crystal & space group & case & functional & remark & result \\
\hline
Y$_{6}$SiS$_{5}$ & C2/m, monoclinic & - & r²SCAN & - & 4d-projected electron count per Y site in the occupied bands 2.1; 3p-projected electron count per Si site in the occupied bands 3.2; centre of gravity of the occupied Si 3p states with respect to the Fermi energy -2.29 eV; 3p-projected electron count per S site in the occupied bands 4.7; centre of gravity of the occupied S 3p states with respect to the Fermi energy -5.34 eV \\
MoFePt14 & P4/mmm & neutral Pt vacancy (site 4 of 5), 32-atom cell, from the pure elements & HSE & doubtful: it includes the strain energy of another functional's geometry & formation enthalpy 1.6 eV \\
Zr6ZnBi2 & P-62m & - & mBEEF & - & density of states within about 0.2 eV of the Fermi energy 0.544 states/eV per atom \\
Ca$_{2}$Cu & Pnma, orthorhombic & - & r2SCAN+rVV10 & - & bulk modulus 26 GPa \\
La$_{3}$Ru$_{2}$Sn$_{2}$ & Immm, orthorhombic & - & r²SCAN & - & unscreened intraband plasma energy 2.22 eV; minimum Drude plasma frequency over polarization directions 1.82 eV; lowest plasmon excitation energy 12.77 eV; total solar absorptance of an opaque surface 49 %; light transmittance τ$_{v}$ of a 10 nm layer 30 %; width of the hyperbolic frequency range 0.00 eV \\
Ba$_{2}$IrAu$_{3}$Sn$_{4}$ & P$\bar{4}$m2, tetragonal & - & r²SCAN & - & computed electronic band gap E$_{g}$ with SOC included 0.00 eV \\
PdTiO$_{4}$ & I4$_{1}$md, tetragonal & hydrogen in an interstitial position (H$_{\mathrm{i}}$), in equilibrium with the phases into which the crystal would decompose & r2SCAN with HSE06 band edges & further charges may be stable & defect formation energy E^f for a mid-gap Fermi level -0.09 eV \\
Sc$_{2}$Ni$_{9}$In & R$\bar{3}$m, rhombohedral & - & r²SCAN & - & principal EFG component V$_{zz}$ at the Sc site 1.22 ×10²¹ V/m²; asymmetry parameter of the electric field gradient at Sc 0.00; absolute value of the nuclear quadrupole coupling constant of scandium 6.47 MHz; maximum scandium nuclear quadrupole resonance (NQR) frequency 1.39 MHz; principal EFG component V$_{zz}$ at the In site 10.7 ×10²¹ V/m²; asymmetry parameter of the electric field gradient at In 0.00 \\
ordered InTe$_{0.5}$Se$_{0.5}$ & R3m, rhombohedral & - & r²SCAN & - & mass per unit volume 5.31 g/cm3; energy above the lowest-energy combination of other phases 20 meV atom⁻¹; cohesive energy E$_{c}$ 2.96 eV atom⁻¹ \\
PdAg$_{2}$GaF$_{6}$ & P$\bar{1}$, triclinic & - & GGA-PBEsol & - & density of states within about 0.2 eV of the Fermi energy 0.413 states/eV per atom; G$_{Hill}$ 17.95 GPa; VRH Young's modulus 49.32 GPa; polycrystalline Poisson's ratio ν (Hill average) 0.374; polycrystalline longitudinal sound velocity 3.728 km s⁻¹; S-wave velocity of the polycrystalline material 1.673 km s⁻¹ \\
GeO2 on Ge(001) & - & - & r2SCAN+rVV10 & an idealized interface; not checked against measurements & inverse interface capacitance 1/C$_{i}$ (ions frozen) 0.3 m²/F; clamped-ion equivalent oxide thickness change ΔEOT 0.1 Å \\
CaNiSi$_{2}$ & P6$_{3}$/mmc, hexagonal & - & r²SCAN & - & resistivity ρ at 300 K 15 μΩ·cm \\
Th$_{7}$Co$_{3}$ & P6$_{3}$mc, hexagonal & - & r²SCAN & - & Th–Co nearest-neighbor distance 2.75 Å \\
GaIrS & Pmn21 & - & r²SCAN & - & C$_{11}$ 253 GPa; C$_{12}$ 92.1 GPa; C$_{13}$ 45.6 GPa; C$_{22}$ 272 GPa; C$_{23}$ 105 GPa; C$_{33}$ 286 GPa \\
Sr8ZnIn2 & C2/m & - & r²SCAN & metallic, and in good metals electrons carry most of the heat & bulk/shear modulus ratio 1.55; P-wave velocity V$_{P}$ 3.05 km s⁻¹; transverse wave speed c$_{T}$ 1.80 km s⁻¹; Debye sound velocity v$_{D}$ 1.99 km s⁻¹; Debye characteristic temperature 172 K; κ$_{ph}$,min 0.31 W/m·K \\
Zr$_{2}$PtNiSi$_{2}$ & R3m, rhombohedral & - & WC & doubtful: it includes the strain energy of another functional's geometry & enthalpy of formation -0.9 eV atom⁻¹ \\